Computed values

Q: What does r2SCAN give for a (101) slab of Ba2IrO4 (I4_1/acd) (top layer O, then BaO and Ir)?
A: The directionally averaged tensile surface stress is 0.0 N/m.

Q: What does r2SCAN give for a (103) slab of NiPt5 (P4/mmm) (top layer NiPt5, then NiPt5)?
A: The directionally averaged tensile surface stress is 4.2 N/m.

Q: What does r2SCAN give for a (10-10) slab of LuAgPb (P-62m) (top layer half a layer of LuAgPb, then Ag)?
A: The directionally averaged tensile surface stress is 0.4 N/m.

Task: estimate the r2SCAN result for a (001) slab of ditungsten boride (I4/mcm) (top layer half a layer of B, then 2 W).
Answer: directionally averaged tensile surface stress 2.7 N/m

Task: estimate the r2SCAN result for a (010) slab of Rb2Li2GeO4 (P-1) (top layer O, then Rb).
Answer: directionally averaged tensile surface stress 0.1 N/m

Q: What does r2SCAN+rVV10 give for a (010) slab of ordered Mg0.25Hg0.75Te (Pmn2_1) (top layer MgHgTe2, then Hg2Te2)?
A: The directionally averaged tensile surface stress is 0.2 N/m.

Task: estimate the r2SCAN result for a (011) slab of Fe3Ni2 (Immm) (top layer half a layer of Fe, then Fe and Ni).
Answer: directionally averaged tensile surface stress 1.9 N/m

Task: estimate the r2SCAN+rVV10 result for a (20-1) slab of C6H2Cl3OTl (C2/c) (top layer HCl (out of TlHOCl), then C, C, Cl (out of HCl), C, C, H (out of HCl), C, C, TlO (out of TlHOCl) and Cl).
Answer: directionally averaged tensile surface stress 0.0 N/m

Q: What does r2SCAN+U give for a (110) slab of AgNi(CO3)2 (C2/c) (top layer half a layer of O, then half a layer of O and C)?
A: The directionally averaged tensile surface stress is 1.7 N/m.

Q: What does r2SCAN give for a (0001) slab of SrGaSn (P6_3/mmc) (top layer half a layer of Sr, then Sn)?
A: The directionally averaged tensile surface stress is -0.1 N/m.

Task: estimate the r2SCAN result for the (111) surface of B2 ZrCo (Pm-3m) (ending in half a plane of Co over Zr).
Answer: directionally averaged tensile surface stress 2.6 N/m

Task: estimate the r2SCAN result for a (100) slab of Ti2NiIr (Fm-3m) (top layer half a layer of Ti, then NiIr).
Answer: directionally averaged tensile surface stress 2.5 N/m

Task: estimate the r2SCAN result for a (20-1) slab of Ba2BiIr3O12 (C2/m) (top layer half a layer of Bi, then Ba).
Answer: directionally averaged tensile surface stress -0.8 N/m

Task: estimate the r2SCAN result for the (010) surface of CaPdIn4 (Cmcm) (ending in half a plane of In over In).
Answer: directionally averaged tensile surface stress 0.7 N/m

Task: estimate the r2SCAN+rVV10 result for a (101) slab of ZnIn2SnSb4 (I-42m) (top layer half a layer of Zn, then Sb).
Answer: directionally averaged tensile surface stress 0.2 N/m

Q: What does r2SCAN give for a (100) slab of LaPdSiN (P4/nmm) (top layer LaPdSiN, then LaPdSiN)?
A: The directionally averaged tensile surface stress is 0.4 N/m.